Computed values

We ran r2SCAN meta-GGA on CuBC4N4 (110) in P-43m (outermost layer N, subsurface C) and found that its lowest empty surface level below the bottom of the conduction band is 0.37 eV and its mean in-plane tensile surface stress is -0.1 N/m. When AcOsSi2 in P2_1/m is calculated with r2SCAN meta-GGA, the EFG tensor eigenvalue Vzz for Ac is -4.03 ×10²¹ V/m² and the Ac-site field-gradient asymmetry parameter is 0.78. When the Se vacancy (V_Se) in CdGa4As4Se in R3m (growth conditions giving the lowest defect formation energy) is calculated with r2SCAN with HSE06 band edges, the E_form at the VBM (q = +2) is 0.77 eV, the E_form at the VBM (q = 0) is 0.71 eV, the E_form at the VBM (q = -1) is 1.67 eV and the E_form at the VBM (q = -2) is 2.89 eV. When DySi3O in R-3m (temperature: 300) is calculated with r2SCAN+rVV10, the lattice contribution to the thermal conductivity at 300 K, maximized over direction (Boltzmann equation, r2SCAN functional) is 21.67 W/m-K, the lattice contribution to the thermal conductivity at 300 K (directional average, single isotope per element, r2SCAN + BTE) is 16.48 W/m-K, the four-phonon scattering fraction for heat-carrying modes at 300 K from the Boltzmann transport equation with r2SCAN is 5.8 %, the mean free path above which phonons carry half of the heat at 300 K (Boltzmann transport, r²SCAN) is 38.4 nm, the lattice thermal conductivity along the a axis at 300 K from the Boltzmann transport equation with r2SCAN is 21.67 W/m-K and the BTE-calculated b-direction phonon thermal conductivity κph at 300 K in r2SCAN is 21.67 W/m-K. When BaCu2Te2Se6 in P-1 is calculated with r2SCAN+rVV10, the absolute value of the nuclear quadrupole coupling constant of copper is 23.8 MHz, the frequency of the uppermost Cu NQR line is 12.1 MHz, the EFG tensor eigenvalue Vzz for Te is -81.7 ×10²¹ V/m² and the Te-site field-gradient asymmetry parameter is 0.30. When YCuO3 in Pbcm (at 300 K) is calculated with r2SCAN meta-GGA, the cutoff frequency for 50% of the phonon heat transport in 100 nm grains is 96 cm-1 and the cutoff frequency for 90% of the phonon heat transport in 100 nm grains is 247 cm-1. When RbLiVCl6 in P312 is calculated with r2SCAN+U+rVV10, the calculated smallest valence-to-conduction band separation at the same k-point is 1.07 eV. We ran HSE06 + spin-orbit coupling on the interface of ZnSe with ZnSe0.25S0.75 on a (001) ZnS0.5Se0.5 substrate and found that its barrier height for electrons going from ZnSe to ZnSe0.25S0.75 is 0.107 eV, its barrier height for holes going from ZnSe to ZnSe0.25S0.75 is 0.499 eV, its calculated band gap Eg of ZnSe is 2.33 eV and its calculated band gap Eg of ZnSe0.25S0.75 is 2.93 eV. We ran HSE06 + spin-orbit coupling on conduction-band electrons in Ag2BeGeO4 in I-4 and found that its thermopower at 900 K for a doping level of 1e+18 cm⁻³ is -502 μV K⁻¹, its thermopower at 900 K for a doping level of 1e+19 cm⁻³ is -307 μV K⁻¹ and its thermopower at 900 K for a doping level of 1e+20 cm⁻³ is -132 μV K⁻¹. When Y2MgO in R-3m is calculated with DFT (PBEsol), the formation energy from the elements is -1.45 eV atom⁻¹. When Ti5MoCo4 in P4/mmm is calculated with DFT (PBEsol), the volume per atom is 13.1 Å³/atom. We ran r2SCAN with HSE06 band edges on a Si antisite on the Cu site (Si_Cu) in Cu2SiSe3 in Cc (4a (0.01, 0.25, 0.5)) (remark: further charges may be stable) and found that its E_ZPL (hole capture, initial charge -1) is 0.81 eV, its E_rel (h⁺ capture at q = -1) is 0.10 eV, its PL band maximum ħω_max for radiative capture of a VBM hole in charge state -1 is 0.71 eV and its emission bandwidth at 300 K for hole capture by a center of charge -1 is 0.18 eV. When a P-on-Si substitution (P_Si) in Tl2SiS3 in P-1 (growth conditions giving the lowest defect formation energy) is calculated with r2SCAN+rVV10 with HSE06 band edges, the energy of defect formation with the Fermi level at the gap centre is 0.69 eV. When YCoNi2 in R-3m is calculated with r2SCAN + spin-orbit coupling, the Ni orbital moment for magnetization along the c axis is 0.027 μB and the orbital moment of Ni for a-axis magnetisation is 0.027 μB. We ran r2SCAN+D3(BJ) on Ti2PtS4Se2 in C2/m (fixed Sn2PtS4Se2 cell) and found that its calculated band-gap energy is 0.28 eV. When B on C's site in Ho2Si4CN6 in P21/c (in the growth that favours it most) is calculated with r2SCAN with HSE06 band edges, the energy of defect formation with the Fermi level at the gap centre is 1.32 eV.